Calculated properties

When BaHfSeS2 [P4/mmm] is calculated with r2SCAN+rVV10, the effective mass of holes in the a–b plane is 0.61 m_0 and the hole effective mass along the c axis is 2.5 m_0. We ran r2SCAN+rVV10 on Ba<sub>2</sub>P<sub>2</sub>S<sub>6</sub> [P2<sub>1</sub>/c] and found that its effective hole mass along a direction tilted 11° from the c axis is 1.4 m_0, its hole effective mass along [010] is 2.7 m_0 and its valence-band hole effective mass at an angle of 11° to the reciprocal axis a* is 5.0 m_0. We ran r2SCAN meta-GGA on PaZrN<sub>3</sub> [C2/m] and found that its hole effective mass along [010] is 0.97 m_0, its hole effective mass along a* is 2.2 m_0 and its hole effective mass along the c axis is 7.9 m_0. When KAl(NH<sub>2</sub>)<sub>4</sub> [C222<sub>1</sub>] is calculated with r2SCAN meta-GGA, the hole effective mass along the c axis is 2.7 m_0, the hole effective mass along [010] is 4.3 m_0 and the m<sub>h</sub>* along a is 5.6 m_0. When FrLiLa<sub>2</sub>O<sub>4</sub> [Cmcm] is calculated with r2SCAN meta-GGA, the hole effective mass along the c axis is 3.0 m_0, the hole effective mass along [010] is 5.5 m_0 and the m<sub>h</sub>* along a is 10 m_0. When LiCr<sub>5</sub>S<sub>8</sub> [Cm] is calculated with r2SCAN meta-GGA, the hole effective mass along [010] is 4.0 m_0 and the effective mass of holes at 2° to the a-axis is 16 m_0. We ran r2SCAN+rVV10 on CuInSnSe4 [Imma] and found that its m<sub>h</sub>* along a is 0.52 m_0, its hole effective mass along [010] is 1.1 m_0 and its hole effective mass along the c axis is 1.1 m_0. When Cu<sub>4</sub>TiTe<sub>4</sub> [I-42m] is calculated with r2SCAN meta-GGA, the effective mass of holes in the a–b plane is 1.1 m_0 and the hole effective mass along the c axis is 1.9 m_0.